Simulation summary

| Compound | Space group | Theory | Remark | Result |
|---|---|---|---|---|
| Sc2Fe3RuC2P2 | Cm | PBEsol+DMFT | - | electronic heat capacity coefficient 13.26 mJ/(mol K²) |
| amorphous Sb22Ge20Se43S15 | - | r2SCAN+rVV10 | a learned potential made the glass | lattice vibrational entropy at 300 K 4.87 k_B per atom; zero-point energy (ZPE) 27.4 meV atom⁻¹ |